Computed values

- KTe2Y (space group R-3m, #166), temperature: 600, bands: hse06, doping: 20: r²SCAN's bands fitted to HSE06's (with spin-orbit coupling) bandgap of the input band structure (HSE06 with spin-orbit coupling, negative if the bands overlap) 1.66 eV